Computed values

| Crystal | Space group | System | Method | Bulk modulus [GPa] | measured |
|---|---|---|---|---|---|
| SrGa<sub>3</sub>B<sub>4</sub>O<sub>12</sub> | R32 | - | r2SCAN | 169 | - |
| Co<sub>2</sub>MgB<sub>2</sub> | I4/mmm | nonmagnetic calculation | r2SCAN | 193 | - |
| LiF | - | - | AM05 | 67 | bulk modulus = 67 GPa (cubic, polycrystal, 293 K) |
| In<sub>3</sub>AuCa | I4mm | - | MACE-MPA-0 (machine-learned potential) | 46 | - |
| Mo3CoPt2Ni2 | Pmmm | - | PET-OMat-S (machine-learned potential) | 234 | - |
| Zn<sub>2</sub>HgMgS<sub>4</sub> | I-42m | - | PBEsol | 68 | - |
| Fe<sub>3</sub>MnBi<sub>4</sub>O<sub>12</sub> | P1 | - | r2SCAN+U | 106 | - |
| Mo<sub>2</sub>NbTa | C2/m | - | SevenNet-0 (machine-learned potential) | 225 | - |
| Ir<sub>3</sub>HfMg<sub>2</sub> | Cmmm | - | r2SCAN | 181 | - |
| Sc<sub>2</sub>CdS<sub>4</sub> | Fd-3m | - | r2SCAN | 77 | - |
| HgAgSc<sub>2</sub> | Fm-3m | - | r2SCAN+rVV10 | 93 | - |
| BiAcK<sub>2</sub>Te<sub>4</sub> | P2/m | - | PBEsol | 26 | - |
| Pd<sub>3</sub>Ni<sub>2</sub>Fe<sub>2</sub> | C2/m | - | r2SCAN | 184 | - |
| C16H12FeN8 | C2/c | - | r2SCAN+rVV10 | 19 | - |
| Cd<sub>2</sub>Pr | P6/mmm | - | r2SCAN | 50 | - |
| PtRh<sub>2</sub>Fe<sub>6</sub> | P-3m1 | - | r2SCAN | 201 | - |